DFT results

HfSc<sub>3</sub>Zn<sub>8</sub> [P3m1] by DFT-PBEsol → unit-cell volume (Z = 1) 193.1 Å³